Computed values

Formula  Method  Remark  Result
Ba(110)/TaN(10−10) (tungsten carbide type) interface  r²SCAN+rVV10  this method failed its lab check  work of separation 1.86 J/m²; work of adhesion (at most twice the metal's surface energy) 0.80 J/m²; contact angle 0 degrees
La(100) [Fm-3m] on Mg(10-10) [P6₃/mmc]  r²SCAN+rVV10  -  work of separation 1.45 J/m²; shortest distance across 3.27 Å; contact potential -0.772 eV